Simulation summary

β-Al1.5In0.25Ga0.25O3/β-AlGaO3 interface on a (001) β-Ga2O3 substrate by a dielectric-dependent hybrid + spin-orbit coupling (remark: this method failed a lab check: barrier for holes) -> hole barrier from the first layer into the second -0.174 eV
LaLu0.75Y0.25O3/BaSnO3 interface on a (001) BaSnO3 substrate by a dielectric-dependent hybrid + spin-orbit coupling -> hole barrier from the first layer into the second 0.829 eV, calculated first layer's gap 6.626 eV, calculated second layer's gap 3.031 eV
β-(In0.25Ga0.75)2O3/β-(Al0.25Ga0.75)2O3 interface on a (001) β-Al0.25In0.25Ga1.5O3 substrate by a dielectric-dependent hybrid + spin-orbit coupling (remark: this method failed a lab check: barrier for holes) -> hole barrier from the first layer into the second -0.000504 eV
BiScO3/LaAl0.5In0.5O3 interface on a (001) PrScO3 substrate by a dielectric-dependent hybrid + spin-orbit coupling -> hole barrier from the first layer into the second 1.052 eV, calculated first layer's gap 3.480 eV, calculated second layer's gap 6.033 eV
Sr0.5Pb0.5HfO3/PbSnO3 interface on a (001) PbSnO3 substrate by a dielectric-dependent hybrid + spin-orbit coupling -> hole barrier from the first layer into the second 0.257 eV, calculated first layer's gap 4.212 eV, calculated second layer's gap 3.003 eV
β-(In0.125Ga0.875)2O3/β-(In0.25Ga0.75)2O3 interface on a (010) β-(In0.125Ga0.875)2O3 substrate by a dielectric-dependent hybrid + spin-orbit coupling (remark: this method failed a lab check: barrier for holes) -> hole barrier from the first layer into the second -0.0683 eV
AgTa0.75Sb0.25O3/K0.5Na0.5NbO3 interface on a (001) K0.5Na0.5NbO3 substrate by a dielectric-dependent hybrid + spin-orbit coupling -> hole barrier from the first layer into the second 0.411 eV, calculated first layer's gap 3.424 eV, calculated second layer's gap 3.067 eV
KTaO3/Sr0.5Ca0.5ZrO3 interface on a (001) Ca0.5Pb0.5ZrO3 substrate by a dielectric-dependent hybrid + spin-orbit coupling -> hole barrier from the first layer into the second 0.503 eV, calculated first layer's gap 3.605 eV, calculated second layer's gap 5.993 eV
InGaAs (81.25% In)/Hg0.0625Zn0.125Mg0.8125Se interface on a (110) In0.8125Ga0.1875As substrate by HSE06 + spin-orbit coupling -> hole barrier from the first layer into the second 1.45 eV, calculated first layer's gap 0.394 eV, calculated second layer's gap 2.79 eV
CaSnO3/Ba0.5Pb0.5HfO3 on SrSnO3(001) by a dielectric-dependent hybrid + spin-orbit coupling -> hole barrier from the first layer into the second -1.18 eV, calculated first layer's gap 4.56 eV, calculated second layer's gap 3.98 eV
β-Al0.75Ga1.25O3/β-Al1.25Ga0.75O3 on β-Al0.75Ga1.25O3(−201) by a dielectric-dependent hybrid + spin-orbit coupling (remark: this method failed a lab check: barrier for holes) -> hole barrier from the first layer into the second 0.155 eV
Ge/Hg0.4375Zn0.5625S0.875Se0.125 interface on a (110) GaAs substrate by HSE06 + spin-orbit coupling -> hole barrier from the first layer into the second 1.506 eV, calculated first layer's gap 0.711 eV, calculated second layer's gap 1.615 eV
PbHfO3/SrHfO3 interface on a (001) PrScO3 substrate by a dielectric-dependent hybrid + spin-orbit coupling -> hole barrier from the first layer into the second 1.271 eV, calculated first layer's gap 3.424 eV, calculated second layer's gap 6.371 eV
Al0.625Ga0.375N/GaN on AlN(0001) by HSE06 + spin-orbit coupling (remark: this method failed a lab check: barrier for holes) -> hole barrier from the first layer into the second -0.599 eV
In0.0625Al0.9375N/Al0.8125Ga0.1875N on GaN(0001) by HSE06 + spin-orbit coupling (remark: this method failed a lab check: barrier for holes) -> hole barrier from the first layer into the second -0.0516 eV
β-(Al0.25Ga0.75)2O3/β-AlIn0.25Ga0.75O3 interface on a (001) β-Ga2O3 substrate by a dielectric-dependent hybrid + spin-orbit coupling (remark: this method failed a lab check: barrier for holes) -> hole barrier from the first layer into the second 0.150 eV
GaSb/InPSb (68.75% Sb) interface on a (001) InP0.3125Sb0.6875 substrate by HSE06 + spin-orbit coupling -> hole barrier from the first layer into the second 0.245 eV, calculated first layer's gap 0.097 eV